Q: What does r2SCAN give for ScTaB4 (P6/mmm)?
A: The optical absorption per unit volume of a small spherical particle in water between 400 and 700 nm is 14 μm²/μm³ and the optical absorption per unit volume of a small spherical particle in water between 700 and 1350 nm is 4.6 μm²/μm³.

Q: What does r2SCAN give for Sr5Au4Sn (P4/mmm, No. 123)?
A: The Sr 4d PDOS at EF (states/eV/Sr atom) is 0.71, the Au 5d PDOS at EF (states/eV/Au atom) is 0.043, the Sn 5s PDOS at EF (states/eV/Sn atom) is 0.038 and the Sn 5p PDOS at EF (states/eV/Sn atom) is 0.48.

Task: estimate the r2SCAN result for Sr8CuGa2 (C2/m, No. 12) (remark: metallic, and in good metals electrons carry most of the heat).
Answer: bulk modulus divided by modulus of rigidity 1.64, longitudinal wave velocity 3.03 km s⁻¹, sound velocity vT (shear mode) 1.76 km s⁻¹, mean sound velocity vm 1.95 km s⁻¹, Debye characteristic temperature 173 K and κph,min 0.32 W/m·K

Q: What does r2SCAN give for LaY4Au5 (P4/mmm)?
A: The bulk resistivity times mean free path along the axis where the product is largest is 26.4 ×10⁻¹⁶ Ω m².

Task: estimate the r2SCAN+SOC result for a Ti4TaAl5(101) slab (P4/mmm, No. 123) (film thickness 8.3 Å).
Answer: WF 3.74 eV

Task: estimate the r2SCAN result for a ScGa(010) slab (Cmcm, No. 63) (terminated by Sc over Ga).
Answer: outward shift δz of outer Sc atoms with respect to mid-slab -0.12 Å

Q: What does rVV10 give for Ca2CdI6 (P-31m, No. 162)?
A: The formation energy from the elements is -1.62 eV atom⁻¹.

Q: What does r2SCAN give for Sr5Ca2Mg (Pbam, No. 55)?
A: The main component Vzz of the EFG tensor at Ca is -0.55 ×10²¹ V/m², the Ca quadrupolar asymmetry parameter ηQ is 0.14, the Ca NQCC (absolute value) is 0.538 MHz, the max. NQR freq. (Ca) is 0.115 MHz, the main component Vzz of the EFG tensor at Mg is -0.57 ×10²¹ V/m² and the Mg quadrupolar asymmetry parameter ηQ is 0.30.